RbGaH2 in Pnma; DFT (r2SCAN); electron effective mass m* 0.27 m_0
Ga1 Li1 O2 in No. 33; DFT (r2SCAN); electron effective mass m* 0.42 m_0